Simulation summary

Gd<sub>0.25</sub>Sc<sub>1.75</sub>O<sub>3</sub> (#206), chemically disordered alloy by r²SCAN => mean absolute spin magnetic moment within Gd atomic spheres 6.82 μB
Cu<sub>0.375</sub>Mg<sub>0.625</sub>WO<sub>4</sub> (#13), chemically disordered alloy by r²SCAN => mean absolute spin magnetic moment within Cu atomic spheres 0.70 μB
FeNiMnAl (I4/mmm), random alloy by r²SCAN => mean absolute spin magnetic moment within Fe atomic spheres 2.51 μB, mean absolute spin magnetic moment within Ni atomic spheres 0.66 μB, mean absolute spin magnetic moment within Mn atomic spheres 3.40 μB, mean absolute spin magnetic moment within Al atomic spheres 0.09 μB
Cu<sub>2</sub>Zn<sub>0.5</sub>Fe<sub>0.5</sub>GeS<sub>4</sub> (#121), chemically disordered alloy by r²SCAN => mean absolute spin magnetic moment within Fe atomic spheres 3.21 μB
Fe<sub>0.083</sub>Bi<sub>1.917</sub>S<sub>3</sub> (#62), chemically disordered alloy by r²SCAN+rVV10 => mean absolute spin magnetic moment within Fe atomic spheres 3.62 μB
Co<sub>2</sub>FeAl<sub>0.25</sub>Si<sub>0.75</sub> (#225), chemically disordered alloy by r²SCAN => mean absolute spin magnetic moment within Co atomic spheres 1.48 μB, mean absolute spin magnetic moment within Fe atomic spheres 3.06 μB, mean absolute spin magnetic moment within Al atomic spheres 0.06 μB